First-principles data

Y8C3Se4S (R-3m) was studied in r2SCAN, where its (ρλ)_max (worst transport axis) equals 31.4 ×10⁻¹⁶ Ω m².

Within r2SCAN, ordered SnAs0.75P0.25 (P4/mmm) is found to have a (ρλ)_max (worst transport axis) of 9.94 ×10⁻¹⁶ Ω m².